Computed values

zinc-blende CdSe (F-43m)
functional: PBE
volume of the conventional unit cell: 238.6 Å³
number of formula units Z: 4

AgCuIn4 (P4/mmm, tetragonal)
functional: r2SCAN
volume of the conventional unit cell: 134.2 Å³
number of atoms in the cell: 6

In2GeO (R-3m, rhombohedral)
functional: LDA
volume of the conventional unit cell (hexagonal axes): 445.3 Å³
number of atoms in the cell: 24

PdPtS4 (P2/m, monoclinic)
functional: rVV10
volume of the conventional unit cell (6 atoms): 112.2 Å³
volume per atom: 18.70 Å³

hexagonal PtPb
functional: BLYP
volume of the conventional unit cell: 100.6 Å³
number of atoms in the cell: 4

Ba3CaSe4 (Cmmm, orthorhombic)
functional: mBEEF
volume of the conventional unit cell: 552.9 Å³
number of formula units Z: 2

Ca4PbSeI2 (P2/m, monoclinic)
functional: r2SCAN
volume of the conventional unit cell: 268.8 Å³
number of formula units Z: 1
volume per atom: 33.60 Å³

YBiSb4O8BrCl (I4mm, tetragonal)
functional: PBEsol
volume of the conventional unit cell (32 atoms): 508.6 Å³

indium disilicate (Fd-3m, cubic)
functional: MACE-MPA-0+D3(BJ) (machine-learned potential)
volume of the conventional unit cell (Z = 8): 853.5 Å³

Sr2Sc2Ag2Te3Se3 (Amm2)
functional: AM05
volume of the conventional unit cell: 620.9 Å³
number of formula units Z: 2

lanthanum yttrium oxide (P21/m, monoclinic)
functional: r2SCAN
volume of the conventional unit cell: 187.1 Å³
number of formula units Z: 2
volume per atom: 18.71 Å³

Bi2IrVTe6 (Pc, monoclinic)
functional: r2SCAN+rVV10
volume of the conventional unit cell (20 atoms): 577.4 Å³